Calculated properties

Task: estimate the DFT (r2SCAN) result for trigonal RbGeIO<sub>6</sub> (P312) (remark: signs depend on the cell's orientation).
Answer: e<sub>14</sub> -0.02 C/m² and e<sub>22</sub> -0.01 C/m²

Q: What does DFT (r2SCAN) give for L21 Au<sub>2</sub>ZrIn?
A: The real part of the dielectric function at 633 nm is -1.3 and the optical dielectric constant (imaginary part, 633 nm) is 26.

Task: estimate the DFT (r2SCAN) result for tetragonal Ca<sub>2</sub>Ag<sub>3</sub>AuGa<sub>4</sub> (P-4m2).
Answer: real part of the dielectric function at 633 nm -16 and optical dielectric constant (imaginary part, 633 nm) 12

Q: What does DFT (r2SCAN) give for orthorhombic Sc<sub>2</sub>AgZn (Pmma) ((001)-plane biaxial strain: +1.5%) (remark: doubtful)?
A: The distance from zinc to the closest atom in its first coordination shell is 2.865 Å and the longest Zn–X distance (X = first-shell neighbor) is 3.420 Å.